Calculations on monoclinic Sn5Se4 in P21/c (at a temperature of 300 K) with r2SCAN+rVV10 yield a lattice thermal conductivity (a) of 0.51 W/(m K), a lattice thermal conductivity (b) of 0.52 W/(m K) and a lattice thermal conductivity (c) of 0.55 W/(m K). Calculations on PdTiTeO6 in P-31c (at 600 K) with r2SCAN yield a lattice thermal conductivity of 4.3 W/(m K), an isotopically pure lattice thermal conductivity of 4.3 W/(m K), a lattice thermal conductivity in 100 nm grains of 3.3 W/(m K), a lattice thermal diffusivity of 1.3 mm²/s, an isochoric heat capacity of 3.24 MJ/(m³ K) and a heat capacity weighted anharmonic linewidth percent of frequency of 3.6. With r2SCAN, we obtain for orthorhombic WNbBa2N5 in Cmc21 (at a temperature of 300 K) a lattice thermal conductivity of 3.5 W/(m K), an isotopically pure lattice thermal conductivity of 3.5 W/(m K), a lattice thermal conductivity in 100 nm grains of 2.7 W/(m K), a lattice thermal diffusivity of 1.8 mm²/s, an isochoric heat capacity of 1.91 MJ/(m³ K) and a heat capacity weighted anharmonic linewidth percent of frequency of 2.3. With r2SCAN, we obtain for anti-Ruddlesden-Popper Na4OI2 (at a temperature of 300 K) a lattice thermal conductivity of 1.3 W/(m K), an isotopically pure lattice thermal conductivity of 1.3 W/(m K), a lattice thermal conductivity in 100 nm grains of 1.0 W/(m K), a lattice thermal diffusivity of 0.80 mm²/s, an isochoric heat capacity of 1.59 MJ/(m³ K) and a heat capacity weighted anharmonic linewidth percent of frequency of 4.8. With r2SCAN+rVV10, we obtain for orthorhombic strontium selenogallate in Cccm (at a temperature of 300 K) a lattice thermal conductivity of 2.7 W/(m K), an isotopically pure lattice thermal conductivity of 2.8 W/(m K), a lattice thermal conductivity in 100 nm grains of 1.9 W/(m K), a lattice thermal diffusivity of 1.8 mm²/s, an isochoric heat capacity of 1.48 MJ/(m³ K) and a heat capacity weighted anharmonic linewidth percent of frequency of 1.4. With r2SCAN, we obtain for orthorhombic GeSi in Pmma (at a temperature of 300 K) a lattice thermal conductivity of 66 W/(m K), an isotopically pure lattice thermal conductivity of 77 W/(m K), a lattice thermal conductivity in 100 nm grains of 20 W/(m K), a lattice thermal diffusivity of 40 mm²/s, an isochoric heat capacity of 1.67 MJ/(m³ K) and a heat capacity weighted anharmonic linewidth percent of frequency of 0.35. Calculations on tetragonal In5CuTe8 in P-42m (at a temperature of 600 K) with r2SCAN+rVV10 yield a lattice thermal conductivity (a) of 1.1 W/(m K), a lattice thermal conductivity (b) of 1.1 W/(m K) and a lattice thermal conductivity (c) of 0.99 W/(m K). With r2SCAN, we obtain for hexagonal CoCa6N5 in P63/mcm (at a temperature of 300 K) a lattice thermal conductivity (a) of 4.6 W/(m K), a lattice thermal conductivity (b) of 4.6 W/(m K) and a lattice thermal conductivity (c) of 5.5 W/(m K). With r2SCAN, we obtain for tetragonal YRbS4 in P4/nbm (at a temperature of 600 K) a lattice thermal conductivity (a) of 1.9 W/(m K), a lattice thermal conductivity (b) of 1.9 W/(m K) and a lattice thermal conductivity (c) of 0.71 W/(m K). With r2SCAN, we obtain for monoclinic Tb2Te4O11 in C2/c (at a temperature of 600 K) a lattice thermal conductivity of 1.5 W/(m K), an isotopically pure lattice thermal conductivity of 1.5 W/(m K), a lattice thermal conductivity in 100 nm grains of 1.3 W/(m K), a lattice thermal diffusivity of 0.57 mm²/s, an isochoric heat capacity of 2.64 MJ/(m³ K) and a heat capacity weighted anharmonic linewidth percent of frequency of 5.2. With r2SCAN, we obtain for rhombohedral Nb3HfO6 in R-3 (at a temperature of 600 K) a lattice thermal conductivity of 6.0 W/(m K), an isotopically pure lattice thermal conductivity of 6.0 W/(m K), a lattice thermal conductivity in 100 nm grains of 3.5 W/(m K), a lattice thermal diffusivity of 2.2 mm²/s, an isochoric heat capacity of 2.76 MJ/(m³ K) and a heat capacity weighted anharmonic linewidth percent of frequency of 2.2. With r2SCAN, we obtain for trigonal GdLi3Sb2 in P-3m1 (at a temperature of 300 K) a lattice thermal conductivity (a) of 5.0 W/(m K), a lattice thermal conductivity (b) of 5.0 W/(m K) and a lattice thermal conductivity (c) of 4.8 W/(m K). With r2SCAN, we obtain for monoclinic In2Sr2O5 in C2/m (at a temperature of 300 K) a lattice thermal conductivity of 5.7 W/(m K), an isotopically pure lattice thermal conductivity of 5.8 W/(m K), a lattice thermal conductivity in 100 nm grains of 3.8 W/(m K), a lattice thermal diffusivity of 2.4 mm²/s, an isochoric heat capacity of 2.37 MJ/(m³ K) and a heat capacity weighted anharmonic linewidth percent of frequency of 3.7. Calculations on Rb2Si2S5 in C2/c (at 300 K) with r2SCAN+rVV10 yield a lattice thermal conductivity of 0.46 W/(m K), an isotopically pure lattice thermal conductivity of 0.46 W/(m K), a lattice thermal conductivity in 100 nm grains of 0.41 W/(m K), a lattice thermal diffusivity of 0.35 mm²/s, an isochoric heat capacity of 1.31 MJ/(m³ K) and a heat capacity weighted anharmonic linewidth percent of frequency of 3.4. With r2SCAN+rVV10, we obtain for NbOBr2 in C2 (at 600 K) a lattice thermal conductivity (a) of 0.74 W/(m K), a lattice thermal conductivity (b) of 6.8 W/(m K) and a lattice thermal conductivity (c) of 4.6 W/(m K). With r2SCAN+U, we obtain for SrCo6O11 in P63/mmc (at 300 K) a lattice thermal conductivity (a) of 14 W/(m K), a lattice thermal conductivity (b) of 14 W/(m K) and a lattice thermal conductivity (c) of 9.9 W/(m K). Calculations on AgRu2(P2O7)2 in P-1 (at 600 K) with r2SCAN yield a lattice thermal conductivity of 1.3 W/(m K), an isotopically pure lattice thermal conductivity of 1.3 W/(m K), a lattice thermal conductivity in 100 nm grains of 1.3 W/(m K), a lattice thermal diffusivity of 0.45 mm²/s, an isochoric heat capacity of 2.91 MJ/(m³ K) and a heat capacity weighted anharmonic linewidth percent of frequency of 6.7. Calculations on orthorhombic CuBSeS in I212121 (at a temperature of 300 K) with r2SCAN yield a lattice thermal conductivity of 6.9 W/(m K), an isotopically pure lattice thermal conductivity of 7.0 W/(m K), a lattice thermal conductivity in 100 nm grains of 3.2 W/(m K), a lattice thermal diffusivity of 3.1 mm²/s, an isochoric heat capacity of 2.21 MJ/(m³ K) and a heat capacity weighted anharmonic linewidth percent of frequency of 1.9. With r2SCAN, we obtain for α-sodium aluminate (at a temperature of 600 K) a lattice thermal conductivity of 10 W/(m K), an isotopically pure lattice thermal conductivity of 10 W/(m K), a lattice thermal conductivity in 100 nm grains of 8.9 W/(m K), a lattice thermal diffusivity of 2.6 mm²/s, an isochoric heat capacity of 4.03 MJ/(m³ K) and a heat capacity weighted anharmonic linewidth percent of frequency of 2.6. Calculations on orthorhombic RuNd3O7 in Amm2 (at a temperature of 300 K) with r2SCAN yield a lattice thermal conductivity (a) of 2.6 W/(m K), a lattice thermal conductivity (b) of 1.6 W/(m K) and a lattice thermal conductivity (c) of 1.4 W/(m K). With r2SCAN, we obtain for rhombohedral sodium indate in R-3m (at a temperature of 300 K) a lattice thermal conductivity (a) of 14 W/(m K), a lattice thermal conductivity (b) of 14 W/(m K) and a lattice thermal conductivity (c) of 5.4 W/(m K). Calculations on monoclinic BaB2S4 in Cc (at a temperature of 600 K) with r2SCAN yield a lattice thermal conductivity (a) of 0.72 W/(m K), a lattice thermal conductivity (b) of 0.50 W/(m K) and a lattice thermal conductivity (c) of 1.4 W/(m K). With r2SCAN, we obtain for tetragonal Mg2CeH7 in P41212 (at a temperature of 300 K) a lattice thermal conductivity of 6.1 W/(m K), an isotopically pure lattice thermal conductivity of 6.3 W/(m K), a lattice thermal conductivity in 100 nm grains of 3.9 W/(m K), a lattice thermal diffusivity of 3.0 mm²/s, an isochoric heat capacity of 2.01 MJ/(m³ K) and a heat capacity weighted anharmonic linewidth percent of frequency of 2.7. Calculations on monoclinic SnBeAsP in Cc (at a temperature of 300 K) with r2SCAN yield a lattice thermal conductivity of 28 W/(m K), an isotopically pure lattice thermal conductivity of 30 W/(m K), a lattice thermal conductivity in 100 nm grains of 7.8 W/(m K), a lattice thermal diffusivity of 17 mm²/s, an isochoric heat capacity of 1.67 MJ/(m³ K) and a heat capacity weighted anharmonic linewidth percent of frequency of 0.40. Calculations on clinopyroxene MgCaGe2O6 (at a temperature of 300 K) with r2SCAN yield a lattice thermal conductivity of 5.7 W/(m K), an isotopically pure lattice thermal conductivity of 5.8 W/(m K), a lattice thermal conductivity in 100 nm grains of 4.2 W/(m K), a lattice thermal diffusivity of 2.2 mm²/s, an isochoric heat capacity of 2.56 MJ/(m³ K) and a heat capacity weighted anharmonic linewidth percent of frequency of 1.7. With r2SCAN+rVV10, we obtain for hexagonal praseodymium bromide in P63/m (at a temperature of 600 K) a lattice thermal conductivity of 1.0 W/(m K), an isotopically pure lattice thermal conductivity of 1.0 W/(m K), a lattice thermal conductivity in 100 nm grains of 0.92 W/(m K), a lattice thermal diffusivity of 0.75 mm²/s, an isochoric heat capacity of 1.36 MJ/(m³ K) and a heat capacity weighted anharmonic linewidth percent of frequency of 4.7. Calculations on orthorhombic BeCdO2 in Pna21 (at a temperature of 300 K) with r2SCAN yield a lattice thermal conductivity (a) of 6.3 W/(m K), a lattice thermal conductivity (b) of 8.9 W/(m K) and a lattice thermal conductivity (c) of 8.4 W/(m K). With r2SCAN, we obtain for NaLi3GeO4 in I41/a (at 300 K) a lattice thermal conductivity (a) of 1.9 W/(m K), a lattice thermal conductivity (b) of 1.9 W/(m K) and a lattice thermal conductivity (c) of 2.0 W/(m K). Calculations on α-zinc chloride (at a temperature of 300 K) with r2SCAN+rVV10 yield a lattice thermal conductivity of 1.2 W/(m K), an isotopically pure lattice thermal conductivity of 1.2 W/(m K), a lattice thermal conductivity in 100 nm grains of 0.99 W/(m K), a lattice thermal diffusivity of 0.73 mm²/s, an isochoric heat capacity of 1.60 MJ/(m³ K) and a heat capacity weighted anharmonic linewidth percent of frequency of 2.7. With r2SCAN, we obtain for Sr6MnN5 in P63/mcm (at 300 K) a lattice thermal conductivity (a) of 2.5 W/(m K), a lattice thermal conductivity (b) of 2.5 W/(m K) and a lattice thermal conductivity (c) of 3.0 W/(m K). Calculations on monoclinic WYN3 in C2/c (at a temperature of 600 K) with r2SCAN yield a lattice thermal conductivity of 3.6 W/(m K), an isotopically pure lattice thermal conductivity of 3.6 W/(m K), a lattice thermal conductivity in 100 nm grains of 2.9 W/(m K), a lattice thermal diffusivity of 1.5 mm²/s, an isochoric heat capacity of 2.47 MJ/(m³ K) and a heat capacity weighted anharmonic linewidth percent of frequency of 3.7. With r2SCAN, we obtain for GdNbO4 in P2/c (at 300 K) a lattice thermal conductivity (a) of 6.7 W/(m K), a lattice thermal conductivity (b) of 5.6 W/(m K) and a lattice thermal conductivity (c) of 7.0 W/(m K).